First-principles data

- Cr₂C (space group Pnnm): r2SCAN atomic volume 11 Å³ per atom